{"compound": "Cu4Pt3Ti2", "space_group": "No. 12", "method": "DFT-r2SCAN", "spectral reflectance R(λ) at 450 nm [%]": 59, "spectral reflectance R(λ) at 550 nm [%]": 57, "spectral reflectance R(λ) at 633 nm [%]": 57, "spectral reflectance R(λ) at 650 nm [%]": 57}
{"compound": "In4ZrSc5", "space_group": "No. 123", "method": "DFT-r2SCAN", "plasma energy [eV]": 3.02, "rms Fermi velocity ⟨v_F²⟩^(1/2) [×10⁵ m/s]": 3.52, "interconnect figure of merit ρλ [×10⁻¹⁶ Ω m²]": 22.0, "minimum plasma frequency [eV]": 1.55, "maximum plasma frequency [eV]": 3.53, "resistivity–mean free path product along the best axis [×10⁻¹⁶ Ω m²]": 16.6}
{"compound": "V2Rh3Cu", "space_group": "Cmmm", "method": "DFT-r2SCAN", "largest on-site spin moment (sphere-integrated) [Bohr magnetons]": 1.05}
{"compound": "CuAu5Ga2", "space_group": "Pbam", "method": "DFT-r2SCAN", "DOS at E_F with SOC [per eV per atom]": 0.26}
{"compound": "CoGa2F9", "space_group": "C2/m", "method": "r2SCAN+U", "largest on-site spin moment (sphere-integrated) [Bohr magnetons]": 3.16}
{"compound": "bixbyite-type aluminum(III) oxide", "method": "DFT-r2SCAN", "lowest zone-centre optic mode frequency (negative when imaginary) [cm^-1]": 246.6}
{"compound": "NiCe2BaS5", "space_group": "No. 140", "method": "r2SCAN shifted to the HSE06 gap", "computed blueshift of the absorption onset from the bandgap [eV]": 0.11, "direct absorption edge (α = 10 μm⁻¹) [eV]": 2.24, "coefficient of direct absorption for 589 nm light [per μm]": 0.00, "ideal solar cell efficiency η (thickness L = 0.5 μm, direct absorption) [%]": 12.8}
{"compound": "amorphous hafnium oxide–Zr3Ta interface", "method": "DFT-r2SCAN", "remark": "a learned potential made the glass; this method failed a lab check: effective work function on HfO₂", "effective workfunction Φ_eff [eV]": 3.473}
{"compound": "LiHfRhSn", "space_group": "F-43m", "method": "DFT-PBEsol", "E_form [eV atom⁻¹]": -0.76}
{"compound": "ZrTaW4", "space_group": "F-43m", "method": "DFT-r2SCAN", "L*": 81, "color coordinate a*": -1, "CIELAB b*": -1, "C* (CIELAB color)": 1}
{"compound": "ZnLi2At4", "space_group": "No. 121", "method": "r2SCAN+rVV10", "quadrupole asymmetry parameter for astatine": 0.32}
{"compound": "Tl3SeI", "space_group": "No. 194", "method": "r2SCAN+rVV10", "electron occupation of the 6s subshell per thallium atom": 1.8, "mean energy of the filled thallium 6s states measured from the valence band edge [eV]": -4.65, "electron occupation of the 6p subshell per thallium atom": 1.1, "electron occupation of the 4p subshell per selenium atom": 4.5, "mean energy of the filled selenium 4p states measured from the valence band edge [eV]": -1.99, "electron occupation of the 5p subshell per iodine atom": 5.3}